[r2SCAN+U] CaNiPd3O8 (R-3m, #166), for T = 300 K: frequency at which the normalised accumulated lattice thermal conductivity for 100 nm crystallites reaches 50% = 102 1/cm, frequency at which the normalised accumulated lattice thermal conductivity for 100 nm crystallites reaches 90% = 288 1/cm
[r2SCAN] MnBPb (P2_1/m, #11), spiral order, spins rotating in 90° steps (remark: doubtful): energy relative to the ferromagnetically initialized state = 70.86 meV per Mn atom
[HSE06] m-HfO2, complex formed by an Al dopant on a Hf site and Li in an interstitial position (Al(Hf)–Li(i)) (remark: some electrons of Al_Hf–Li_i(-1) may be the host's own): pairing energy (Al(Hf) (q = -1) + Li(i) (q = 0) → (Al(Hf)–Li(i)) (q = -1), energy released on pairing) = 0.92 eV
[r2SCAN] Ba2Fe2P2N (C2/m): net magnetic moment μ = 0.00 μB/atom
[HSE06] TlRa2LaCu2O7 (Pmm2, #25): largest magnitude of the magnetisation integrated over one Cu-centred atomic sphere = 0.66 μ_B
[r2SCAN] GdRhIn2 (Cmcm, #63): logarithmic volume derivative of the magnetic moment = 0.04, bulk modulus of elasticity = 93.3 GPa
[r2SCAN] Ca8MgAu2 (C2/m, #12): Im ε_inter at ħω = 0.5 eV = 96, Im ε_inter at ħω = 0.75 eV = 53, Im ε_inter at ħω = 1 eV = 32, Im ε_inter at ħω = 1.25 eV = 18, Im ε_inter at ħω = 1.5 eV = 12, Im ε_inter at ħω = 2 eV = 6.9
[r2SCAN+rVV10] InSnF3 (Cm, #8): stiffness matrix element C46 = -7.8 GPa
[r2SCAN+rVV10] ordered GaTe0.25Se0.75 (P6_3mc, #186), for T = 300 K: frequency ω at which the normalized cumulative κL reaches 50% = 52 1/cm, frequency ω at which the normalized cumulative κL reaches 90% = 89 1/cm
[r2SCAN] HfTiZnIn (P4mm, #99): magnon energy bandwidth = 314 meV
[r2SCAN] Ca3Ni2Si4 (C2/m, #12): spectral width of the indefinite-permittivity range = 0.56 eV, average interband ε₂ between 800 and 2500 nm = 21
[r2SCAN] diamond cubic Si, complex formed by Ge at a substitutional site and Sn at a substitutional site (Ge(Si)–Sn(Si)): pairing energy (Ge(Si) (q = 0) + Sn(Si) (q = 0) → (Ge(Si)–Sn(Si)) (q = 0), energy released on pairing) = 0.01 eV
[r2SCAN] CaRhPdIn (F-43m): CIELAB lightness = 79, CIELAB a* = -2, b* value = 2, CIELAB chroma C* = 2
[HSE06] Ga2Al3P5 (Cm): calculated band gap Eg = 2.28 eV
[r2SCAN+rVV10] BaCaAs2 (P-62m): me* = 0.29 mₑ
[r2SCAN+rVV10 shifted to the HSE06 gap] Rb3SBr (Pnma): refractive index na at 589 nm = 1.82, refractive index along the b axis at 589 nm = 1.79, refractive index for 589 nm light polarised parallel to the c-axis = 1.82
[r2SCAN+rVV10] AlGeS (R-3m, #166): effective hole mass parallel to the ab plane = 0.26 mₑ
[r2SCAN] Hf4ZnGaN2 (P-6m2, #187): calculated band gap Eg = 0.00 eV
[HSE06 + SOC] IrBiAs (P2_1/c, #14): S (undoped, highest-σ direction, 300 K) = 260 μV/K, S (undoped, highest-σ direction, 600 K) = 169 μV/K, S (undoped, highest-σ direction, 900 K) = 124 μV/K, Seebeck coeff. (intrinsic, 2nd most conductive direction, 300 K) = -71 μV/K, Seebeck coeff. (intrinsic, 2nd most conductive direction, 600 K) = -72 μV/K, Seebeck coeff. (intrinsic, 2nd most conductive direction, 900 K) = -85 μV/K
[r2SCAN] Mn3Ru (Cmcm): net magnetic moment μ = 0.97 μB/atom
[r2SCAN with HSE06 band edges] karrooite (MgTi2O5) (Cmcm, #63), Nb dopant on a Ti site (Nb(Ti)) (remark: further charges may be stable): zero-phonon line for hole capture in charge state 0 = 4.04 eV, lattice relaxation energy for hole capture by the 0 charge state = 0.52 eV, average phonon energy ⟨ħω⟩ for hole trapping at a defect of charge 0 = 81 meV, S (Huang–Rhys, lower bound) for h⁺ capture at q = 0 = 6.5, classical barrier ΔEb for non-radiative hole capture in the 0 charge state = 5.94 eV, free-to-bound emission peak (radiative hole capture, initial q = 0) = 3.52 eV
[PBE0] bixbyite In2O3, complex formed by a Mg dopant on an In site and F in an interstitial position (Mg(In)–F(i)) (remark: Mg_In–F_i(0) can rearrange into a lower defect; Mg_In–F_i can rearrange into a lower defect; F_i can rearrange into a lower defect): pairing energy (Mg(In) (q = 0) + F(i) (q = 0) → (Mg(In)–F(i)) (q = 0), energy released on pairing) = 0.33 eV
[HSE06 + SOC] ReO2F3 (P21/c), holes (remark: The holes are so heavy that they may hop rather than move in bands, which the calculation assumes): Seebeck coefficient α for a doping density of 1e+18/cm³ at room temperature = 811 μV/K, Seebeck coefficient α for a doping density of 1e+19/cm³ at room temperature = 612 μV/K, Seebeck coefficient α for a doping density of 1e+20/cm³ at room temperature = 414 μV/K, Seebeck coefficient α for a doping density of 1e+21/cm³ at room temperature = 218 μV/K
[r2SCAN+rVV10] BaSrBi (P4/nmm): ΔEf = -0.97 eV atom⁻¹